{"formula": "ordered In0.6Ga0.2Al0.2Sb", "sg": "Imm2, #44", "xc": "PBEsol", "polycrystalline shear modulus in the Voigt-Reuss-Hill approximation [GPa]": 23.51, "polycrystalline Young's modulus (Hill) [GPa]": 60.27, "Poisson's ratio (Hill)": 0.282, "empirically estimated Vickers hardness [GPa]": 3.550, "longitudinal sound velocity vl (polycrystalline) [km/s]": 3.781, "S-wave velocity of the polycrystalline material [km/s]": 2.085}
{"formula": "Ti2NbIr", "sg": "P4_2/mmc, #131", "xc": "SevenNet-l3i5 (machine-learned potential)", "ΔEf [eV/atom]": -0.53}
{"formula": "rhombohedral perovskite CsGeCl3", "case": "(10-10)-oriented surface, top layer 2 Cl, then CsGe, from the bulk band edges", "xc": "r2SCAN+rVV10", "surface EA [eV]": 3.00}
{"formula": "PbCdSe2", "sg": "I-42d, #122", "xc": "PET-MAD-S 1.6 (machine-learned potential)", "remark": "doubtful: the cell is unstable against strain in DFT", "elastic stiffness c11 [GPa]": 49.75, "elastic stiffness c12 [GPa]": 38.90, "elastic stiffness c13 [GPa]": 36.65, "elastic stiffness c33 [GPa]": 34.71, "elastic stiffness c44 [GPa]": -1.61}